First-principles data

When LaYIn in I4mm is calculated with r2SCAN, the electric field gradient V_zz at Y is 4.23 ×10²¹ V/m², the EFG asymmetry parameter η at the Y site is 0.00, the electric field gradient V_zz at In is -6.19 ×10²¹ V/m², the EFG asymmetry parameter η at the In site is 0.00, the In NQCC (absolute value) is 116 MHz and the highest In NQR frequency is 19.3 MHz.

We ran r2SCAN on NbIn5Al in Cmcm and found that its density ρ is 7.20 g cm⁻³, its cohesive energy is 3.19 eV/atom and its D(E_F) is 0.40 per eV per atom.